Simulation summary

When MnWO4(SeO3) (P-3) is calculated with r2SCAN+U+rVV10, the total spin moment is 0.00 μB/formula unit. When Ce2Cu2O2TeS (Imma) is calculated with r2SCAN+SOC (remark: another spin order may be lower), the total spin moment is 1.95 μB/formula unit. When NaW2O6F (Cc) is calculated with r2SCAN meta-GGA, the total spin moment is 0.00 μB/formula unit. When Ni2PtPd (C2/m) is calculated with DFT (PBE) (remark: another spin order may be lower), the total spin moment is 2.05 μB/formula unit. When LiCo3O6 (C2/m) is calculated with r2SCAN meta-GGA, the total spin moment is 0.00 μB/formula unit. When BaCdO2 (R-3m) is calculated with r2SCANh, the total spin moment is 0.00 μB/formula unit. When ScVW (Imma) is calculated with revPBE (remark: another spin order may be lower), the total spin moment is 0.89 μB/formula unit. We ran optB88-vdW on MgInVCl6 (P312) (remark: another spin order may be lower) and found that its total spin moment is 2.00 μB/formula unit.